r²SCAN+rVV10 predicts that C4H13N3NiO6V2 (P-1) has a Θ_CW of 6.7 K.
r2SCAN predicts that non-crystalline Ca68Zr20B7P5 (remark: a learned potential made the glass; the alloy has partly unmixed) has a Kubo–Greenwood ρ_dc at 300 K of 145 μΩ-cm.
r²SCAN+rVV10 gives a SnGeO3(110) slab (P21/c, no. 14) (top layer Sn, then 2 O) a direction-averaged surface stress (tensile positive) of 0.3 N/m.
r2SCAN predicts that a NaCl-type rhodium monohydride(110) slab (top layer RhH, then RhH) has a direction-averaged surface stress (tensile positive) of 1.9 N/m.